hybrid DFT (HSE06) run on rhombohedral Bi2Te3 (R-3m), Cr on Bi's site finished: zero phonon line (hole capture at charge -1) = 0.67 eV, relaxation energy (hole capture at charge -1) = 0.23 eV, mean phonon energy (hole capture at charge -1) = 11 meV, lower bound on the Huang Rhys factor (hole capture at charge -1) = 21.0, classical barrier to nonradiative capture (hole capture at charge -1) = 0.21 eV, emission peak if radiative (hole capture at charge -1) = 0.44 eV
DFT (r2SCAN) run on Mg8InGa2 (P-1, triclinic) finished: width of hyperbolic range = 0.00 eV, mean interband ε2 from 800 to 2500 nm = 77
DFT (r2SCAN) run on Ba4CoI2O12 (R-3m, rhombohedral) finished: quadrupole coupling size (I) = 20.7 MHz, highest NQR line (I) = 6.17 MHz
r2SCAN+rVV10 run on CsGdTeSe (P63mc) finished: band centre from the valence band top (filled shells, Te 5s) = -9.93 eV, electrons per atom (filled shells, Te 5p) = 4.8, band centre from the valence band top (filled shells, Te 5p) = -1.32 eV, electrons per atom (filled shells, Se 4p) = 4.9, band centre from the valence band top (filled shells, Se 4p) = -1.98 eV
r2SCAN + spin-orbit coupling run on Hg3CdSe4 (Pmn21) (remark: The undoped crystal's own electrons and holes change the coefficient by 10 μV/K or more up to 10¹⁹ per cm³ at 300 K, up to 10²⁰ at 600 K and up to 10²⁰ at 900 K, and the second set's often at heavier doping and lower temperature too. Those values, of which some even have their sign reversed, hang on the gap, and on giving electrons and holes the same relaxation time. r2SCAN can close a real gap. HSE06 gives these bands a gap of 0.21 eV) finished: undoped conductivity over relaxation time (a, 300 K) = 0.67 ×10¹⁸ per Ω m s, undoped conductivity over relaxation time (a, 600 K) = 1.7 ×10¹⁸ per Ω m s, undoped conductivity over relaxation time (a, 900 K) = 3.0 ×10¹⁸ per Ω m s, undoped conductivity over relaxation time (b, 300 K) = 0.66 ×10¹⁸ per Ω m s, undoped conductivity over relaxation time (b, 600 K) = 1.7 ×10¹⁸ per Ω m s, undoped conductivity over relaxation time (b, 900 K) = 2.9 ×10¹⁸ per Ω m s
r2SCAN+U run on Sm2NiMnO6 (P21/c, monoclinic) finished: site moments without 4f moments (Ni) = 1.65 μB, site moments without 4f moments (Mn) = 2.72 μB
r2SCAN+rVV10 run on half-Heusler NbRuSb (F-43m, cubic) finished: shear modulus = 74 GPa, Young's modulus = 197 GPa
DD-RSH-CAM run on RbZn4(BO3)3 (P2/c, monoclinic), Mn atom occupying a Zn lattice site (Mn(Zn)), Wyckoff position 4g (0.21, 0.33, 0.56) finished: transition level above valence band (+3/+1) = 1.06 eV, transition level below conduction band (+3/+1) = 6.24 eV, transition level above valence band (+1/0) = 2.28 eV, transition level below conduction band (+1/0) = 5.02 eV
DFT (r2SCAN) run on Ti2MoGa3 (Cmmm, orthorhombic) finished: resistivity times mean free path along worst axis = 34.0 ×10⁻¹⁶ Ω m²
hybrid DFT (HSE06) run on double perovskite Sr2FeIrO6 (C2/m) finished: calculated gap of one spin = 4.02 eV
DFT (r2SCAN) run on CaAg6Al6 (Immm, orthorhombic) finished: interband ε2 (0.5 eV) = 91, interband ε2 (0.75 eV) = 73, interband ε2 (1 eV) = 60, interband ε2 (1.25 eV) = 41, interband ε2 (1.5 eV) = 33, interband ε2 (2 eV) = 21
r2SCAN+rVV10 run on La4Ag5Sb7 (I-42m, tetragonal) finished: electrons per atom (filled shells, La 5d) = 2.2, band centre from the Fermi level (filled shells, La 5d) = -2.53 eV, electrons per atom (filled shells, La 4f) = 0.2, band centre from the Fermi level (filled shells, La 4f) = -1.52 eV, electrons per atom (filled shells, Ag 4d) = 9.8, band centre from the Fermi level (filled shells, Ag 4d) = -4.92 eV
DFT (r2SCAN) run on ScOsGe (P-62m) finished: shear modulus = 100 GPa, Young's modulus = 253 GPa
r2SCAN with HSE06 band edges run on BaZr4(PO4)6 (R-3, rhombohedral), Zr-on-Ba antisite defect (Zr(Ba)) (remark: further charges may be stable) finished: zero phonon line (hole capture at charge +1) = 3.64 eV, relaxation energy (hole capture at charge +1) = 1.33 eV, mean phonon energy (hole capture at charge +1) = 70 meV, lower bound on the Huang Rhys factor (hole capture at charge +1) = 19.0, classical barrier to nonradiative capture (hole capture at charge +1) = 1.00 eV, emission peak if radiative (hole capture at charge +1) = 2.31 eV
DFT (r2SCAN) run on Ta3Pt2N (P4132, cubic) finished: calculated band gap = 0.0 eV
r2SCAN+U shifted to the HSE06 gap run on Fe2ZrO5 (Cmcm, orthorhombic) finished: onset of direct absorption at 1 per μm = 3.74 eV, calculated onset above band gap = 0.06 eV, onset of direct absorption at 10 per μm = 3.97 eV, direct absorption at 589 nm = 0.00 per μm, efficiency of an ideal solar cell 0.5 μm thick by direct absorption = 0.4 %